Calculations on a nitrogen-for-oxygen substitution (N_O) in NbBaSbO6 (space group P-31c) (in the growth that favours it most) with r2SCAN with HSE06 band edges yield a defect formation energy at mid-gap of 3.82 eV. With r2SCAN with HSE06 band edges, we obtain for a sulfur self-interstitial (S_i) in sulvanite NbCu3S4 (in the growth that favours it most) a defect formation energy at mid-gap of 1.24 eV. With r2SCAN+rVV10 with HSE06 band edges, we obtain for interstitial hydrogen (H_i) in pyrite-type MgTe2 (space group Pa-3) (in the growth that favours it most) a defect formation energy at mid-gap of 1.88 eV. With r2SCAN with HSE06 band edges, we obtain for a sulfur vacancy (V_S) in InAuS (space group P21/c) (in the growth that favours it most) (remark: further charges may be stable) a defect formation energy at mid-gap of 1.58 eV. With r2SCAN+rVV10 with HSE06 band edges, we obtain for P on S's site in MoS2 (space group P63/mmc) (in the growth that favours it most) (remark: The perfect crystal gains by a distortion that a defect or a carrier set off in another calculation, so it is probably unstable at 0 K, and these numbers are for the undistorted form) a defect formation energy at mid-gap of 0.94 eV. With r2SCAN+rVV10 with HSE06 band edges, we obtain for a sulfur-on-germanium antisite defect (S_Ge) in low-temperature GeS2 (space group Fdd2) (site 16b at 0.12 0.11 0.27, in the growth that favours it most) (remark: further charges may be stable) a defect formation energy at mid-gap of 2.14 eV. With r2SCAN+rVV10 with HSE06 band edges, we obtain for a tin-for-indium substitution (Sn_In) in chalcopyrite InCuTe2 (in the growth that favours it most) a defect formation energy at mid-gap of 0.59 eV. Calculations on a selenium vacancy (V_Se) in BiSe2 (space group C2/m) (site 4i at 0.42 0 0.04, in the growth that favours it most) with r2SCAN+rVV10 with HSE06 band edges yield a defect formation energy at mid-gap of 0.82 eV. Calculations on a zirconium-for-lanthanum substitution (Zr_La) in LaHPo (space group P-6m2) (in the growth that favours it most) with r2SCAN with HSE06 band edges yield a defect formation energy at mid-gap of 0.91 eV. With r2SCAN with HSE06 band edges, we obtain for interstitial Sr in SrSiO3 (space group Pm-3m) (in the growth that favours it most) (remark: further charges may be stable) a defect formation energy at mid-gap of 11.97 eV. Calculations on Na on Ca's site in CaP2O6 (space group Cc) (site 4a at 0 0.05 0, in the growth that favours it most) with r2SCAN with HSE06 band edges (remark: further charges may be stable) yield a defect formation energy at mid-gap of -0.37 eV. Calculations on a lanthanum-for-calcium substitution (La_Ca) in MgCa2BaSi2O8 (space group P-3) (in the growth that favours it most) with r2SCAN with HSE06 band edges (remark: further charges may be stable) yield a defect formation energy at mid-gap of -0.38 eV. With r2SCAN with HSE06 band edges, we obtain for a lanthanum-for-mercury substitution (La_Hg) in HgMg2S3 (space group Fdd2) (in the growth that favours it most) a defect formation energy at mid-gap of 1.09 eV. With r2SCAN with HSE06 band edges, we obtain for Si on Al's site in CaAl4O7 (space group C2/c) (site 8f at 0.16 0.09 0.8, in the growth that favours it most) (remark: further charges may be stable) a defect formation energy at mid-gap of -0.46 eV. With r2SCAN+rVV10 with HSE06 band edges, we obtain for a magnesium-on-barium antisite defect (Mg_Ba) in Bi4Mg5Ba (space group P-3m1) (in the growth that favours it most) a defect formation energy at mid-gap of 0.26 eV. With r2SCAN with HSE06 band edges, we obtain for an oxygen self-interstitial (O_i) in ScTeO3F (space group Pnna) (in the growth that favours it most) (remark: further charges may be stable) a defect formation energy at mid-gap of 1.31 eV.